Simulation summary

crystal & symmetry & theory & volume of the unit cell [Å³] & number of formula units Z & volume per atom [Å³] \\
\hline
Cr2GaC & C2/m & MACE-MPA-0 (machine-learned potential) & 89.03 & 2 & 11.13 \\